Computed values

1T-tantalum diselenide was studied in r2SCAN+rVV10, where its R at λ = 450 nm equals 21 %, its R at λ = 550 nm equals 37 %, its R at λ = 633 nm equals 49 % and its R at λ = 650 nm equals 51 %. BaNiCuSi (space group P-3m1) was studied in DFT-r2SCAN, where its R at λ = 450 nm equals 39 %, its R at λ = 550 nm equals 51 %, its R at λ = 633 nm equals 57 % and its R at λ = 650 nm equals 58 %. LaCu3Au2 (space group P6/mmm, #191) was studied in DFT-r2SCAN, where its R at λ = 450 nm equals 48 %, its R at λ = 550 nm equals 51 %, its R at λ = 633 nm equals 55 % and its R at λ = 650 nm equals 58 %. BaYZn2 (space group P4/mmm, #123) was studied in DFT-r2SCAN, where its R at λ = 450 nm equals 54 %, its R at λ = 550 nm equals 54 %, its R at λ = 633 nm equals 52 % and its R at λ = 650 nm equals 52 %. Within DFT-r2SCAN, La2Au4Ga3Sn (space group P-4m2, #115) is found to have a R at λ = 450 nm of 48 %, a R at λ = 550 nm of 56 %, a R at λ = 633 nm of 59 % and a R at λ = 650 nm of 59 %. Within DFT-r2SCAN, Ba2Pd6ZnB (space group R-3m, #166) is found to have a R at λ = 450 nm of 50 %, a R at λ = 550 nm of 53 %, a R at λ = 633 nm of 54 % and a R at λ = 650 nm of 52 %. Within DFT-r2SCAN, Sc2HfAlN (space group P4/mmm, #123) is found to have a R at λ = 450 nm of 56 %, a R at λ = 550 nm of 56 %, a R at λ = 633 nm of 50 % and a R at λ = 650 nm of 49 %. Na2Li5Sn4 (space group R-3m, #166) was studied in DFT-r2SCAN, where its R at λ = 450 nm equals 42 %, its R at λ = 550 nm equals 37 %, its R at λ = 633 nm equals 35 % and its R at λ = 650 nm equals 36 %. LaZnGa (space group P63/mmc) was studied in DFT-r2SCAN, where its R at λ = 450 nm equals 50 %, its R at λ = 550 nm equals 48 %, its R at λ = 633 nm equals 50 % and its R at λ = 650 nm equals 51 %. Within DFT-r2SCAN, BaGaAl (space group Cm) is found to have a R at λ = 450 nm of 53 %, a R at λ = 550 nm of 47 %, a R at λ = 633 nm of 46 % and a R at λ = 650 nm of 46 %. Mg4AuGe (space group P4/mmm, #123) was studied in DFT-r2SCAN, where its R at λ = 450 nm equals 45 %, its R at λ = 550 nm equals 38 %, its R at λ = 633 nm equals 46 % and its R at λ = 650 nm equals 50 %. CaCuGe (space group P6_3/mmc, #194) was studied in DFT-r2SCAN, where its R at λ = 450 nm equals 56 %, its R at λ = 550 nm equals 60 %, its R at λ = 633 nm equals 48 % and its R at λ = 650 nm equals 48 %. V2AuSn (space group I4/mmm, #139) was studied in DFT-r2SCAN, where its R at λ = 450 nm equals 52 %, its R at λ = 550 nm equals 51 %, its R at λ = 633 nm equals 51 % and its R at λ = 650 nm equals 50 %. Within DFT-r2SCAN, Ca3Pd4Bi2 (space group C2/m, #12) is found to have a R at λ = 450 nm of 41 %, a R at λ = 550 nm of 50 %, a R at λ = 633 nm of 53 % and a R at λ = 650 nm of 53 %. Rh3Te2 (space group Ibam, #72) was studied in DFT-r2SCAN, where its R at λ = 450 nm equals 55 %, its R at λ = 550 nm equals 54 %, its R at λ = 633 nm equals 54 % and its R at λ = 650 nm equals 54 %. Within DFT-r2SCAN, Ca2InSn2 (space group P4/mbm, #127) is found to have a R at λ = 450 nm of 51 %, a R at λ = 550 nm of 52 %, a R at λ = 633 nm of 50 % and a R at λ = 650 nm of 49 %. Within DFT-r2SCAN, HfCoPdZn (space group F-43m) is found to have a R at λ = 450 nm of 41 %, a R at λ = 550 nm of 52 %, a R at λ = 633 nm of 50 % and a R at λ = 650 nm of 51 %. Within DFT-r2SCAN, BaFeAl3 (space group Pm-3m, #221) is found to have a R at λ = 450 nm of 45 %, a R at λ = 550 nm of 53 %, a R at λ = 633 nm of 46 % and a R at λ = 650 nm of 45 %. Mg5Rh6Si (space group Cmmm) was studied in DFT-r2SCAN, where its R at λ = 450 nm equals 50 %, its R at λ = 550 nm equals 54 %, its R at λ = 633 nm equals 55 % and its R at λ = 650 nm equals 55 %. Ni2PtCu5 (space group I4/mmm, #139) was studied in DFT-r2SCAN, where its R at λ = 450 nm equals 58 %, its R at λ = 550 nm equals 61 %, its R at λ = 633 nm equals 65 % and its R at λ = 650 nm equals 65 %. Zr5InSb2 (space group I4/mcm) was studied in DFT-r2SCAN, where its R at λ = 450 nm equals 39 %, its R at λ = 550 nm equals 46 %, its R at λ = 633 nm equals 50 % and its R at λ = 650 nm equals 51 %. NbSn2 (space group P6222) was studied in DFT-r2SCAN, where its R at λ = 450 nm equals 53 %, its R at λ = 550 nm equals 54 %, its R at λ = 633 nm equals 56 % and its R at λ = 650 nm equals 56 %. Within DFT-r2SCAN, MoNi2Rh (space group Pmm2) is found to have a R at λ = 450 nm of 69 %, a R at λ = 550 nm of 66 %, a R at λ = 633 nm of 64 % and a R at λ = 650 nm of 64 %. Within DFT-r2SCAN, BaSrIn2 (space group Pmm2, #25) is found to have a R at λ = 450 nm of 61 %, a R at λ = 550 nm of 57 %, a R at λ = 633 nm of 52 % and a R at λ = 650 nm of 51 %.